Calculated properties

We ran DFT-r2SCAN on monoclinic VB3 (C2/m) and found that its r2SCAN logarithmically averaged phonon energy ħω_log is 54.1 meV and its r2SCAN product λ⟨ω²⟩ of EPC constant and mean square phonon frequency is 880 meV².